Simulation summary

Task: estimate the r2SCAN+rVV10 result for Cs2MnCrCl6 in I4/mmm.
Answer: mass per unit volume 3.71 g/cm³, energy above the lowest-energy combination of other phases 14 meV atom⁻¹ and cohesive energy per atom 3.61 eV/atom

Task: estimate the r2SCAN result for tetragonal TcAuAl2 in P4/mmm, tetragonal.
Answer: mass per unit volume 9.97 g/cm³, energy above the lowest-energy combination of other phases -28 meV atom⁻¹ and density of states at the Fermi energy 0.21 per eV per atom

Q: What does r2SCAN+rVV10 give for hexagonal NaBeAs in P6_3/mmc, hexagonal?
A: The mass per unit volume is 3.21 g/cm³, the energy above the lowest-energy combination of other phases is -128 meV atom⁻¹ and the cohesive energy per atom is 3.22 eV/atom.
As measured, NaBeAs (P63/mmc) has a density of 3.16 g/cm³ (Ni2In type, directly measured density).

Task: estimate the PBE result for HgTe in F-43m.
Answer: mass per unit volume 7.41 g/cm³, energy above the lowest-energy combination of other phases -175 meV atom⁻¹, cohesive energy per atom 1.47 eV/atom and density of states at the Fermi energy 0.01 per eV per atom
Measurements on HgTe (F-43m) find a density of 8.12 g/cm³ (zincblende, 300 K) and a cohesive energy of 295 kJ/mol (heats of formation).

Task: estimate the r2SCAN+U result for Ca2TaVO6 in P21/m.
Answer: mass per unit volume 5.79 g/cm³ and energy above the lowest-energy combination of other phases 14 meV atom⁻¹

Q: What does r2SCAN give for orthorhombic Ho5Tl3 in Pnma, orthorhombic?
A: The mass per unit volume is 10.56 g/cm³, the energy above the lowest-energy combination of other phases is 47 meV atom⁻¹ and the density of states at the Fermi energy is 0.52 per eV per atom.

Task: estimate the PBEsol result for trigonal MgZnSSe in P3m1, trigonal.
Answer: mass per unit volume 3.708 g/cm³, average nearest-neighbor distance 2.419 Å, a 3.973 Å, lattice parameter c 6.577 Å and average of the 4 shortest interatomic distances from the Mg site 2.489 Å

Q: What does r2SCAN give for SrCaSiO4 in Pnma?
A: The mass per unit volume is 3.79 g/cm³, the energy above the lowest-energy combination of other phases is 13 meV atom⁻¹ and the cohesive energy per atom is 6.14 eV/atom.
In experiments on SrCaSiO4 (α'L, Pna21), the density is 3.946 g/cm³ (X-ray density).

Q: What does r2SCAN+rVV10 give for triclinic CsW3Se9 in P1, triclinic?
A: The mass per unit volume is 6.66 g/cm³, the cohesive energy per atom is 4.42 eV/atom and the density of states at the Fermi energy is 0.101 per eV per atom.

Q: What does r2SCAN give for monoclinic KIrCl2F4 in C2/c, monoclinic?
A: The mass per unit volume is 4.04 g/cm³ and the cohesive energy per atom is 3.51 eV/atom.

Task: estimate the r2SCAN result for monoclinic SrReO2F2 in Pc, monoclinic.
Answer: mass per unit volume 6.91 g/cm³, energy above the lowest-energy combination of other phases 357 meV atom⁻¹ and cohesive energy per atom 5.38 eV/atom

Q: What does PBEsol give for fcc potassium metal?
A: The mass per unit volume is 0.914 g/cm³.
Experimentally, K (bcc, Im-3m) has a density of 0.86 g/cm³.